First-principles data

SmPaP2 (space group R-3m) was studied in PBEsol, quasi-harmonic to first order, at constant pressure, with the electrons' part, if any, where its isobaric heat capacity Cp at 300 K (PBEsol) equals 94.8 J/(mol K).
CeCoGe2 (space group Cmcm) was studied in PBEsol, quasi-harmonic to first order, at constant pressure, where its isobaric heat capacity Cp at 300 K (PBEsol) equals 98.8 J/(mol K).
LiSnSb (space group R3m) was studied in PBEsol, quasi-harmonic to first order, at constant pressure, with the electrons' part, if any, where its isobaric heat capacity Cp at 300 K (PBEsol) equals 73.5 J/(mol K).
GdCo4B4 (space group P42/nmc) was studied in PBEsol, quasi-harmonic to first order, at constant pressure, with the electrons' part, if any, where its isobaric heat capacity Cp at 300 K (PBEsol) equals 180.9 J/(mol K).
Within PBEsol, quasi-harmonic to first order, at constant pressure, Au2TiAl (space group Fm-3m) is found to have an isobaric heat capacity Cp at 300 K (PBEsol) of 100.0 J/(mol K).
Within PBEsol, quasi-harmonic to first order, at constant pressure, with the electrons' part, if any, Dy2Tl5In (space group I4/mmm) is found to have an isobaric heat capacity Cp at 300 K (PBEsol) of 208.0 J/(mol K).
Within PBEsol, quasi-harmonic to first order, at constant pressure, with the electrons' part, if any, GdCo2RhB2 (space group Cmmm) is found to have an isobaric heat capacity Cp at 300 K (PBEsol) of 129.6 J/(mol K).
NaHfZr2N4 (space group Cmmm) was studied in PBEsol, quasi-harmonic to first order, at constant pressure, with the electrons' part, if any, where its isobaric heat capacity Cp at 300 K (PBEsol) equals 160.0 J/(mol K).
Within PBEsol, quasi-harmonic to first order, at constant pressure, AgLaO2 (space group R-3m) is found to have an isobaric heat capacity Cp at 300 K (PBEsol) of 86.0 J/(mol K).
Yb2Pd3Ge5 (space group Ibam) was studied in PBEsol, quasi-harmonic to first order, at constant pressure, with the electrons' part, if any, where its isobaric heat capacity Cp at 300 K (PBEsol) equals 249 J/(mol K).
Within PBEsol, quasi-harmonic to first order, at constant pressure, K2O2 (potassium peroxide) (space group Cmce) is found to have an isobaric heat capacity Cp at 300 K (PBEsol) of 92.0 J/(mol K). In experiments on K2O2 (Cmce), the heat capacity is 110 J/(mol K) (298 K).
RbKMgF4 (space group I4mm) was studied in PBEsol, quasi-harmonic to first order, at constant pressure, with the electrons' part, if any, where its isobaric heat capacity Cp at 300 K (PBEsol) equals 162.4 J/(mol K).
AgBS2 (space group I-42d) was studied in PBEsol, quasi-harmonic to first order, at constant pressure, with the electrons' part, if any, where its isobaric heat capacity Cp at 300 K (PBEsol) equals 81.2 J/(mol K).
Mg2Ge3O6(OH)4 (space group P1) was studied in PBEsol, quasi-harmonic to first order, at constant pressure, where its isobaric heat capacity Cp at 300 K (PBEsol) equals 283 J/(mol K).
CdSnSb2 (space group P-4m2) was studied in PBEsol, quasi-harmonic to first order, at constant pressure, with the electrons' part, if any, where its isobaric heat capacity Cp at 300 K (PBEsol) equals 97.6 J/(mol K).
Within PBEsol, quasi-harmonic to first order, at constant pressure, with the electrons' part, if any, Ru2Be3 (space group P4/mbm) is found to have an isobaric heat capacity Cp at 300 K (PBEsol) of 93.5 J/(mol K).
Within PBEsol, quasi-harmonic to first order, at constant pressure, Ta2MoB2 (space group P4/mbm) is found to have an isobaric heat capacity Cp at 300 K (PBEsol) of 99.5 J/(mol K).
NaPdIn4 (space group Pmma) was studied in PBEsol, quasi-harmonic to first order, at constant pressure, with the electrons' part, if any, where its isobaric heat capacity Cp at 300 K (PBEsol) equals 153.0 J/(mol K).
Within PBEsol, quasi-harmonic to first order, at constant pressure, NaSbTe2 (space group R-3m) is found to have an isobaric heat capacity Cp at 300 K (PBEsol) of 100.8 J/(mol K).
MoZn9 (space group P-3m1) was studied in PBEsol, quasi-harmonic to first order, at constant pressure, with the electrons' part, if any, where its isobaric heat capacity Cp at 300 K (PBEsol) equals 250 J/(mol K).
Er2AlSi2 (space group Immm) was studied in PBEsol, quasi-harmonic to first order, at constant pressure, where its isobaric heat capacity Cp at 300 K (PBEsol) equals 117.0 J/(mol K).
211 MAX phase Lu2SnC was studied in PBEsol, quasi-harmonic to first order, at constant pressure, with the electrons' part, if any, where its isobaric heat capacity Cp at 300 K (PBEsol) equals 92.4 J/(mol K).
La3Po4 (space group Cmmm) was studied in PBEsol, quasi-harmonic to first order, at constant pressure, with the electrons' part, if any, where its isobaric heat capacity Cp at 300 K (PBEsol) equals 176.4 J/(mol K).
Within PBEsol, quasi-harmonic to first order, at constant pressure, with the electrons' part, if any, Dy2Pt4Ga3 (space group Cmce) is found to have an isobaric heat capacity Cp at 300 K (PBEsol) of 225.0 J/(mol K).